compound, symmetry, method, result, measured
MnTaSi, P-62m, GGA-PBE, density 10.58 g/cm3; formation energy with respect to competing phases 13 meV/atom; cohesive energy Ec 6.09 eV atom⁻¹; DOS at EF 0.58 per eV per atom, -
Au₄Sr₅Te₃, P-3m1, r²SCAN+rVV10, density 7.14 g/cm3; formation energy with respect to competing phases 47 meV/atom; cohesive energy Ec 4.06 eV atom⁻¹; DOS at EF 0.24 per eV per atom, -
BeB₂N₂, P3m1, r²SCAN, density 3.01 g/cm3; formation energy with respect to competing phases 491 meV/atom; cohesive energy Ec 5.81 eV atom⁻¹, -
Al3GaO6, R-3, GGA-PBE, density 4.529 g/cm3; average nearest-neighbour interatomic distance 1.880 Å; lattice parameter a 4.862 Å; c-axis lattice parameter 26.51 Å, -
NH4InBr2, F-43m, r²SCAN+rVV10, density 3.88 g/cm3; formation energy with respect to competing phases 23 meV/atom; cohesive energy Ec 3.08 eV atom⁻¹, -
PaRbSe₃, I4/mcm, r²SCAN+rVV10, density 5.73 g/cm3; formation energy with respect to competing phases -22 meV/atom; cohesive energy Ec 4.75 eV atom⁻¹, -
double perovskite YSr₂SbO₆, -, GGA-PBE, density 5.55 g/cm3; formation energy with respect to competing phases -79 meV/atom; cohesive energy Ec 5.55 eV atom⁻¹, -
BaAsS3, C2/m, r²SCAN+rVV10, density 3.92 g/cm3; formation energy with respect to competing phases 69 meV/atom; cohesive energy Ec 4.02 eV atom⁻¹, -
RhFeSb, F-43m, r²SCAN, density 8.44 g/cm3; formation energy with respect to competing phases 123 meV/atom; cohesive energy Ec 4.45 eV atom⁻¹; DOS at EF 0.39 per eV per atom, -
c-boron nitride, -, r²SCAN, density 3.50 g/cm3; cohesive energy Ec 6.81 eV atom⁻¹, "density 3.487 g/cm³ (c-BN, 298 K), cohesive energy 6.8 eV per atom (zincblende)"
TiHgTe₂, P6₃/mmc, r²SCAN, density 7.04 g/cm3; formation energy with respect to competing phases 22 meV/atom; cohesive energy Ec 3.02 eV atom⁻¹; DOS at EF 0.31 per eV per atom, -
FeOCl-type titanium nitride bromide, -, r²SCAN, density 4.13 g/cm3, -
PtPo2I6, P-1, r²SCAN+rVV10, density 6.39 g/cm3; cohesive energy Ec 2.38 eV atom⁻¹, -
LiTlO2, R-3m, r²SCAN, density 8.49 g/cm3; cohesive energy Ec 3.57 eV atom⁻¹, -
YCo2, I41/amd, r²SCAN, density 6.58 g/cm3; cohesive energy Ec 4.58 eV atom⁻¹; DOS at EF 0.734 per eV per atom, -
Zn₂Ca₇N₁₀, I4/mmm, r²SCAN, density 3.29 g/cm3; cohesive energy Ec 4.16 eV atom⁻¹; DOS at EF 0.16 per eV per atom, -
Ba₄SiB₉N₉F₁₂, P3, r²SCAN, density 3.78 g/cm3; formation energy with respect to competing phases 85 meV/atom; cohesive energy Ec 6.07 eV atom⁻¹, -
MoFeCl₆, R3, r²SCAN+U+rVV10, density 3.19 g/cm3, -
ReO3, Pm-3m, r²SCAN, density 7.40 g/cm3; formation energy with respect to competing phases -329 meV/atom; DOS at EF 0.26 per eV per atom, "ReO3 (D0_9, Pm-3m): density 7.38 g/cm³"
Heusler MnCo₂Sb, Fm-3m, GGA-PBE, density 8.98 g/cm3; formation energy with respect to competing phases 19 meV/atom; cohesive energy Ec 4.22 eV atom⁻¹; DOS at EF 0.23 per eV per atom, -
Gd₂C₃N₆, C2/m, r²SCAN+rVV10, density 5.03 g/cm3; formation energy with respect to competing phases -241 meV/atom; cohesive energy Ec 6.43 eV atom⁻¹, -
BeNa₃ICl₄, P4/nmm, GGA-PBE, density 2.38 g/cm3; formation energy with respect to competing phases 22 meV/atom; cohesive energy Ec 3.15 eV atom⁻¹, -
RhBaP, P2₁3, r²SCAN, density 6.56 g/cm3; cohesive energy Ec 4.75 eV atom⁻¹; DOS at EF 0.27 per eV per atom, -
wurtzite BAs, P63mc, r²SCAN, density 5.21 g/cm3; cohesive energy Ec 4.62 eV atom⁻¹, "BAs (zincblende, F-43m): density 5.22 g/cm³ (300 K)"